Calculated properties

Li2P3SSc3 in P3m1 by a learned potential, harmonic, on a structure that the potential relaxed and DFT didn't → ω_upper/ω_lower of the lowest phonon gap (MLIP, 1 if none) 1, zero-point energy from a machine-learned potential 50.9 meV/atom, S_vib (298 K, MLIP) 195.3 J/(mol K)
SnS2 in I-42d by a learned potential, harmonic, on a structure that the potential relaxed and DFT didn't → ω_upper/ω_lower of the lowest phonon gap (MLIP, 1 if none) 1.92, zero-point energy from a machine-learned potential 38.7 meV/atom, S_vib (298 K, MLIP) 98.7 J/(mol K); vs experiment: SnS2 (P-3m1): standard entropy 87 J/(mol K) (298 K)
N4Nb3 in Cmcm by PET-MAD, harmonic, on a structure that the potential relaxed and DFT didn't → ω_upper/ω_lower of the lowest phonon gap (MLIP, 1 if none) 1.04, zero-point energy from a machine-learned potential 69.5 meV/atom, S_vib (298 K, MLIP) 121.8 J/(mol K)
As2Au2Ni in P2/m by PET-MAD, harmonic, on a structure that the potential relaxed and DFT didn't → ω_upper/ω_lower of the lowest phonon gap (MLIP, 1 if none) 1, zero-point energy from a machine-learned potential 28.1 meV/atom, S_vib (298 K, MLIP) 190.0 J/(mol K)
C4Sc3 in P4/m by a learned potential, harmonic, on a structure that the potential relaxed and DFT didn't → ω_upper/ω_lower of the lowest phonon gap (MLIP, 1 if none) 1.03, zero-point energy from a machine-learned potential 82.5 meV/atom, S_vib (298 K, MLIP) 112.0 J/(mol K)
Be2N2OSi in Cmc2_1 by a learned potential, harmonic, on a structure that the potential relaxed and DFT didn't → ω_upper/ω_lower of the lowest phonon gap (MLIP, 1 if none) 1, zero-point energy from a machine-learned potential 117.7 meV/atom, S_vib (298 K, MLIP) 42.0 J/(mol K)
ordered In0.5Ga0.5Pb in P4/nmm by a learned potential, harmonic, on a structure that the potential relaxed and DFT didn't → ω_upper/ω_lower of the lowest phonon gap (MLIP, 1 if none) 1, zero-point energy from a machine-learned potential 11.1 meV/atom, S_vib (298 K, MLIP) 119.8 J/(mol K)
GeMg2N4Si in Pc by a learned potential, harmonic, on a structure that the potential relaxed and DFT didn't → ω_upper/ω_lower of the lowest phonon gap (MLIP, 1 if none) 1.03, zero-point energy from a machine-learned potential 92.2 meV/atom, S_vib (298 K, MLIP) 97.6 J/(mol K)
Cu3O5Zn2 in C2 by PET-OMat, harmonic, on a structure that the potential relaxed and DFT didn't → ω_upper/ω_lower of the lowest phonon gap (MLIP, 1 if none) 1, zero-point energy from a machine-learned potential 54.9 meV/atom, S_vib (298 K, MLIP) 232 J/(mol K)
AgCa2O6Ta in P2_1/m by a learned potential, harmonic, on a structure that the potential relaxed and DFT didn't → ω_upper/ω_lower of the lowest phonon gap (MLIP, 1 if none) 1.09, zero-point energy from a machine-learned potential 63.3 meV/atom, S_vib (298 K, MLIP) 204 J/(mol K)
GaO2Sc in P2_1/c by PET-MAD, harmonic, on a structure that the potential relaxed and DFT didn't → ω_upper/ω_lower of the lowest phonon gap (MLIP, 1 if none) 1, zero-point energy from a machine-learned potential 60.9 meV/atom, S_vib (298 K, MLIP) 82.8 J/(mol K)
Gd2PdAuSe5 in P-1 by PET-OMat, harmonic, on a structure that the potential relaxed and DFT didn't → ω_upper/ω_lower of the lowest phonon gap (MLIP, 1 if none) 1, zero-point energy from a machine-learned potential 23.2 meV/atom, S_vib (298 K, MLIP) 372.6 J/(mol K)